r²SCAN+rVV10 run on TiCsCl5 (Imm2, #44) finished: electron density of states mass = 19 m_e, effective density of conduction states at 300 K = 2.1e+21 per cm³, distance to the next conduction band = 0.00 eV, hole mass = 3.8 m_e, hole density of states mass = 4.4 m_e, effective density of valence states at 300 K = 2.3e+20 per cm³
r²SCAN + SOC run on Sb4Se3 (R-3m), electrons (remark: The undoped crystal's own electrons and holes change the coefficient by 10 μV/K or more up to 10²⁰ per cm³ at 300 K, up to 10²⁰ at 600 K and up to 10²⁰ at 900 K, and the second set's often at heavier doping and lower temperature too. Those values, of which some even have their sign reversed, hang on the overlap, and on giving electrons and holes the same relaxation time. r2SCAN can close a real gap. HSE06 gives these bands no gap) finished: Seebeck coefficient at 600 K (doping 1e+18 per cm³) = 26 μV/K, Seebeck coefficient at 600 K (doping 1e+19 per cm³) = 26 μV/K, Seebeck coefficient at 600 K (doping 1e+20 per cm³) = 16 μV/K, Seebeck coefficient at 600 K (doping 1e+21 per cm³) = -63 μV/K
r²SCAN with HSE06 band edges run on TlKO2 (R-3m, #166), V_{Tl} center finished: transition level above valence band (+2/+1) = 0.88 eV, transition level below conduction band (+2/+1) = 1.19 eV
DFT-r2SCAN run on Nb2Ta4C5 (C2/m, #12) finished: bulk modulus = 272 GPa
DFT-PBEsol run on MgSr4S5 (I4/mmm, #139) finished: lowest optical phonon at the zone centre (negative if imaginary) = -126.2 cm⁻¹, mean electronic relative permittivity = 5.096, long-wavelength refractive index (mean over directions) = 2.257, birefringence (extraordinary less ordinary index) = 0.000
DFT-r2SCAN run on NiPtAl2 (P4/mmm) finished: lattice constant a = 4.057 Å, lattice constant c = 3.207 Å, density = 9.682 g/cm³, mean distance to the nearest neighbour = 2.586 Å, shortest distance from Pt to its first shell of neighbours = 2.586 Å, longest distance from Pt to its first shell of neighbours = 3.207 Å
DFT-r2SCAN run on Sr2Pd3ZnSb4 (P-4m2), 121Sb Mössbauer spectrum finished: mean isomer shift against InSb = 0.25 mm/s
DFT-r2SCAN run on AgMg2GaS4 (I-42m) finished: electronic permittivity = 4.77, ionic permittivity = 2.55, refractive index = 2.18, birefringence = 0.063, reflectance below the gap = 0.138, electronic polarisability = 23.5 Å³ per formula unit
DFT-r2SCAN run on Mo2W3Ta2 (R-3m, #166) (remark: metallic, and in good metals electrons carry most of the heat) finished: electronic thermal conductivity by Wiedemann Franz at 300 K = 130 W/(m K), bulk over shear modulus = 2.29, longitudinal sound speed = 5.19 km/s, transverse sound speed = 2.73 km/s, mean sound speed = 3.05 km/s, Debye temperature = 358 K, minimum lattice thermal conductivity = 0.92 W/(m K)
r²SCAN+rVV10 with HSE06 band edges run on Ni(001) on YOF(0001) finished: electron barrier = 2.94 eV
DFT-r2SCAN run on La2CoSi3 (P6/mmm), (10-10) surface, ending in half a plane of La over 2 Si finished: moment within spheres of topmost atoms (Co) = 1.32 μB
DFT-r2SCAN run on Ca2Cu3As4 (Ibam) finished: electrons per atom (filled shells, Cu 3d) = 9.7, band centre from the Fermi level (filled shells, Cu 3d) = -3.47 eV, electrons per atom (filled shells, As 4s) = 1.7, band centre from the Fermi level (filled shells, As 4s) = -11.51 eV, electrons per atom (filled shells, As 4p) = 4.1, band centre from the Fermi level (filled shells, As 4p) = -3.65 eV
r²SCAN+U run on CuMn2Fe3P6O24 (P1, #1) finished: bulk modulus = 112 GPa
r²SCAN+rVV10 run on NpSc2K3Te6 (C2/m, #12) finished: electron mass (along b) = 0.65 m_e, electron mass (at 8° from a) = 0.67 m_e, electron mass (at 8° from the normal to the ab plane) = 1.2 m_e
r²SCAN+rVV10 run on Bi5La4Sr (Immm, #71) finished: colour CIELAB (L*) = 63, colour CIELAB (a*) = 3, colour CIELAB (b*) = -6, colour CIELAB (C*) = 7
r²SCAN with HSE06 band edges run on crystalline CuRh/amorphous HfO2 interface, interfacial oxygen 4.5 nm⁻² (remark: a learned potential made the glass; doubtful) finished: hole barrier = 2.45 eV
DFT-r2SCAN run on PtPd5Y4 (C2/m, #12) finished: states at the Fermi level = 0.45 per eV per atom
DFT (LDA) run on ordered Hg0.5Zn0.5Se (Pmc21, #26) (remark: without LO-TO splitting) finished: highest zone-center phonon = 228 cm-1
r²SCAN+rVV10 run on TcRb2Br6 (Fm-3m, #225) finished: bulk modulus = 18 GPa
r²SCAN+rVV10 run on AgW6Te6 (C2/m) finished: electrons per atom (filled shells, Te 5p) = 4.3, band centre from the Fermi level (filled shells, Te 5p) = -3.00 eV
DFT-r2SCAN run on InPdGe (F-43m, #216) finished: plasma frequency = 6.97 eV, rms Fermi velocity = 10.7 ×10⁵ m/s, resistivity times mean free path = 11.4 ×10⁻¹⁶ Ω m²
DFT-r2SCAN run on MoNd2O6 (I41/acd, #142), temp. 600 K finished: lattice thermal conductivity within one 100 nm grain (a) = 2.1 W/(m K), lattice thermal conductivity within one 100 nm grain (b) = 2.1 W/(m K), lattice thermal conductivity within one 100 nm grain (c) = 1.2 W/(m K)
PET-OMat-S (machine-learned potential) run on hexagonal SnFe3, uniaxially strained by -1% along [1-100] finished: lowest optical phonon at the zone centre (negative if imaginary) = 109.6 cm⁻¹
DFT-r2SCAN run on Au2LaAs2 (Cmcm, #63) finished: mean Bader basin volume (La) = 21.1 Å³, mean Bader basin volume (Au) = 19.1 Å³, mean Bader basin volume (As) = 24.2 Å³